First-principles data

When LaZr₂Zn in P4/mmm is calculated with optB88-vdW (remark: doubtful: it includes the strain energy of another functional's geometry), the formation energy is 0.0 eV/atom.
When ZnWF6 in R-3 is calculated with r²SCAN+U, the formation energy is -2.7 eV/atom.